Simulation summary

## MnSbF$_9$ in P$\bar{3}$
r2SCAN+rVV10 results
density ρ: 4.20 g/cm^3
energy relative to competing phases: 15 meV per atom
energy of cohesion: 3.80 eV/atom